Simulation summary

Within r2SCAN meta-GGA, ScZrIr (space group Pnma) (remark: metallic, and in good metals electrons carry most of the heat) is found to have a bulk-to-shear modulus ratio of 3.43, a compressional wave velocity of 4.33 km s⁻¹, a shear-wave speed c_s of 1.98 km s⁻¹, a mean sound velocity v_m of 2.23 km s⁻¹, a Θ_D of 244 K and a theoretical minimum κ_L of 0.62 W m⁻¹ K⁻¹.
alpha-VTeO4 was studied in r2SCAN+U+rVV10, where its bulk-to-shear modulus ratio equals 1.41, its compressional wave velocity equals 4.17 km s⁻¹, its shear-wave speed c_s equals 2.52 km s⁻¹, its mean sound velocity v_m equals 2.78 km s⁻¹, its Θ_D equals 353 K and its theoretical minimum κ_L equals 0.93 W m⁻¹ K⁻¹.